crystal  space group  method  result  experiment
LiTlHgTe2  I-4m2  r2SCAN meta-GGA  ε∞ 11.08  -
monoclinic K₂BaSnS₄  Cm, No. 8  r2SCAN meta-GGA  ε∞ 4.33  -
tetragonal CsCaTaO₄  I4̄, No. 82  r2SCAN meta-GGA  ε∞ 2.40; frequency of the lowest-lying optic mode at the zone centre 49 cm-1; highest Γ-point phonon frequency including LO–TO splitting 892 cm-1  -
rhombohedral Pb₃ScF₉  R3̄, No. 148  r2SCAN meta-GGA  ε∞ 3.09  -
tetragonal CsKCl₂F₂  P4/mmm, No. 123  r2SCAN meta-GGA  ε∞ 2.56; frequency of the lowest-lying optic mode at the zone centre 14 cm-1; highest Γ-point phonon frequency including LO–TO splitting 433 cm-1; lowest IR-active phonon frequency 34 cm-1; static birefringence 1.26  -
rock-salt TlCl  Fm-3m  r2SCAN meta-GGA  ε∞ 4.20  TlCl (Pm-3m): electronic permittivity = 5.1 (square of refractive index)
demicheleite-(Cl) (BiSCl)  -  r2SCAN meta-GGA  ε∞ 7.02  -
cryolite-type Na3LuF6  P21/c  r2SCAN meta-GGA  ε∞ 1.95; frequency of the lowest-lying optic mode at the zone centre -47 cm-1; highest Γ-point phonon frequency including LO–TO splitting 495 cm-1  -
monoclinic NaAlF₄  P2₁/m, No. 11  r2SCAN meta-GGA  ε∞ 1.89; minimum optical vibrational frequency 53 cm-1; highest Γ-point phonon frequency including LO–TO splitting 833 cm-1; inverse effective dielectric constant (1/ε∞ − 1/ε_0) 0.402  -
Sr3As10P4  P21/c  r2SCAN meta-GGA  ε∞ 9.85  -
orthorhombic CsLuCdTe₃  Cmcm, No. 63  r2SCAN meta-GGA  ε∞ 5.91; minimum optical vibrational frequency 30 cm-1; highest Γ-point phonon frequency including LO–TO splitting 175 cm-1; local-mode frequency of cesium with the rest of the lattice clamped 48 cm-1  -
tetragonal HfS₂  I4₁/amd, No. 141  r2SCAN meta-GGA  ε∞ 8.52  HfS2 (CdI2 type, P-3m1): electronic permittivity = 6.2 (in the basal plane, 298 K, infrared reflectance)